GGA-PBEsol predicts that Ga5C3N [P63mc, #186] (using the Al5C3N cell parameters) has an elastic constant C33 of 410.7 GPa, an elastic constant C44 of 96.67 GPa, a Hill-averaged Poisson ratio of 0.271, a longitudinal sound velocity vl (polycrystalline) of 7.411 km s⁻¹, a transverse wave speed cT in a polycrystalline solid of 4.155 km s⁻¹ and an elastic-constant Debye temperature TD of 613.2 K.